Simulation summary

Task: estimate the r²SCAN+rVV10 result for Sr6Bi2ON [Fm-3m].
Answer: stiffness coefficient c$_{11}$ 84.5 GPa, stiffness coefficient c$_{12}$ 27.7 GPa and stiffness coefficient c$_{44}$ 35.5 GPa